DFT results

crystal; space group; functional; remark; result
GaYN2; P3m1, no. 156; DFT-r2SCAN; -; "unit cell volume 59.49 Å³; number of formula units Z 1"
ZrHfGe2O8; I-4, no. 82; DFT-r2SCAN; -; "unit cell volume 249.7 Å³; number of formula units Z 2"
TiCrCN; R3m, no. 160; DFT-PBEsol; not the ground state; "unit cell volume (hexagonal axes) 107.5 Å³; number of atoms in the cell 12; volume per atom 8.959 Å³"
NiNb; P4/mmm, no. 123; DFT-r2SCAN; -; "unit cell volume 28.04 Å³; number of formula units Z 1"
Na2PH; I4mm, no. 107; DFT (LDA); -; unit cell volume (Z = 2) 151.0 Å³
Zn5Cu4Mn; P4/mmm, no. 123; DFT (LDA); -; "unit cell volume 118.4 Å³; number of formula units Z 1"
ZnFe2La6; Immm, no. 71; DFT-r2SCAN; -; "unit cell volume 1055 Å³; number of atoms in the cell 36"
RbBrCl2; R-3m, no. 166; SevenNet-l3i5 (machine-learned potential); -; unit cell volume (hexagonal axes, 12 atoms) 401.4 Å³
NiBaO2; Cmcm, no. 63; r²SCAN+U; -; "unit cell volume (Z = 4) 251.2 Å³; volume per atom 15.70 Å³"
MgGaAs; C2; PET-OMAD-S (machine-learned potential); -; "unit cell volume 268.3 Å³; number of atoms in the cell 12"
ZnMgNi3W; I4/mmm, no. 139; r²SCAN+rVV10; -; "unit cell volume 300.3 Å³; number of formula units Z 4"
GaB3As4; R3m, no. 160; MACE-MPA-0 (machine-learned potential); -; "unit cell volume (hexagonal axes) 378.4 Å³; number of atoms in the cell 24"
Sn2AlLiO6; P4/mmm, no. 123; DFT-PBE; -; "unit cell volume 128.5 Å³; number of atoms in the cell 10; volume per atom 12.85 Å³"
IrMoNbTi; F-43m, no. 216; DFT-r2SCAN; -; "unit cell volume 251.2 Å³; number of formula units Z 4"
Zn2MnP2; P-3m1, no. 164; DFT-r2SCAN; -; unit cell volume (Z = 1) 84.20 Å³
Cd2Ba; P6/mmm, no. 191; PET-OMAD-S (machine-learned potential); -; unit cell volume (3 atoms) 92.58 Å³
Bi2CaO6; P-31m, no. 162; PET-OMAD-S (machine-learned potential); -; "unit cell volume 132.4 Å³; number of formula units Z 1"
Cr2Mo; Fd-3m, no. 227; r²SCAN+rVV10; -; "unit cell volume 307.9 Å³; number of atoms in the cell 24; volume per atom 12.83 Å³"
In3GaAs4; P3m1; r²SCAN+D4; -; "unit cell volume 214.2 Å³; number of atoms in the cell 8; volume per atom 26.77 Å³"
CuInSb; I4mm; DFT (LDA); -; unit cell volume (Z = 2) 123.0 Å³
Ti4TaN5; P-6m2, no. 187; PET-OMat-S (machine-learned potential); -; unit cell volume (10 atoms) 100.9 Å³
Na8Ta2O9; P-1; DFT-PBE; -; "unit cell volume 280.4 Å³; number of atoms in the cell 19"
CoNi2Pt4Cu; P4mm; DFT-r2SCAN; -; unit cell volume (Z = 1) 106.2 Å³
Be3CdS3Te; R3m, no. 160; N12; -; unit cell volume (hexagonal axes, 24 atoms) 435.6 Å³